Task: estimate the DFT-r2SCAN result for AlMo3N5 in P21 (remark: the magnetic order is undecided).
Answer: maximum on-site magnetic moment 0.61 μ_B, magnetization 0.00 T, abs(P(EF)) 0.00 % and ferromagnetic stabilization energy relative to the lowest competing magnetic order -2 meV per magnetic atom

Q: What does DFT-r2SCAN give for Be₄NiO₅ in R3m (remark: the magnetic order is undecided)?
A: The maximum on-site magnetic moment is 1.50 μ_B, the magnetization is 0.31 T and the ferromagnetic stabilization energy relative to the lowest competing magnetic order is 0.0 meV per magnetic atom.

Q: What does r²SCAN+U give for Al₂Ti₃O₅ in P1 (remark: the magnetic order is undecided)?
A: The maximum on-site magnetic moment is 0.92 μ_B, the magnetization is 0.07 T and the abs(P(EF)) is 45 %.

Q: What does r²SCAN+U+rVV10 give for Mg₂MnSnO₆ in P6₃/mcm?
A: The maximum on-site magnetic moment is 2.58 μ_B, the magnetization is 0.00 T and the ferromagnetic stabilization energy relative to the lowest competing magnetic order is -7 meV per magnetic atom.

Task: estimate the DFT-r2SCAN result for U₃N₅ in Fdd2.
Answer: maximum on-site magnetic moment 0.94 μ_B, magnetization 0.31 T and ferromagnetic stabilization energy relative to the lowest competing magnetic order 5 meV per magnetic atom

Task: estimate the DFT-r2SCAN result for Zr₂Mn₃Au in P6₃/mmc.
Answer: maximum on-site magnetic moment 3.52 μ_B, magnetization 0.85 T, abs(P(EF)) 5 % and ferromagnetic stabilization energy relative to the lowest competing magnetic order 41 meV per magnetic atom

Q: What does DFT-r2SCAN give for Cu₂TaO₄ in P1̄?
A: The maximum on-site magnetic moment is 0.68 μ_B, the magnetization is 0.06 T and the ferromagnetic stabilization energy relative to the lowest competing magnetic order is -5 meV per magnetic atom.

Q: What does DFT-r2SCAN give for Nd₂AgHg₃ in Fmmm (remark: 4f moments left out; the magnetic order is undecided)?
A: The maximum on-site magnetic moment is 0.09 μ_B, the magnetization is 0.02 T, the abs(P(EF)) is 17 % and the ferromagnetic stabilization energy relative to the lowest competing magnetic order is 1 meV per magnetic atom.